When Ba4NiAu (space group C2/m) is calculated with r²SCAN, the cell volume per atom is 47 Å3/atom.
We ran r²SCAN on the (3 1 1) surface of Sc2C (space group Fd-3m) and found that its surface energy σ is 1.6 J/m².
When FePO4·H2O (space group C2/c) is calculated with r2SCAN+U, the cell volume per atom is 10 Å3/atom.
When Pd2In2Sn (space group Pmmn) is calculated with r²SCAN, the density of electronic states at ε_F is 0.28 per eV per atom.
We ran an optimally tuned hybrid (PBE-based) on LaAlO3 (space group Imma) and found that its tuned short-range Fock exchange fraction α is 28.1 % and its spread Ω of the Wannier function used in the optimal tuning is 1.35 Å².
We ran r2SCAN+U on RbMgUCl6 (space group P-31c) and found that its m_e* (DOS) is 9.8 m0, its effective conduction band density of states (300 K) is 7.7e+20 per cm³, its energy separation to the next conduction band of the same spin is 0.00 eV, its separation between E_c↑ and E_c↓ is 0.33 eV, its hole DOS mass m_dh is 41 m0 and its N_V (300 K) is 6.5e+21 per cm³.
When VCo3B2 (space group P6/mmm) is calculated with RPA@PBEsol (remark: doubtful: it includes the strain energy of another functional's geometry), the formation energy per atom is -0.1 eV per atom.
We ran r2SCAN+rVV10 with HSE06 band edges on P63/mmc MoS2(0001) on R-3m Al4C3(0001), fit 2 and found that its valence band offset ΔE_v (positive if lower in the substrate) is -0.204 eV and its conduction band offset ΔE_c (positive if lower in the substrate) is -0.900 eV.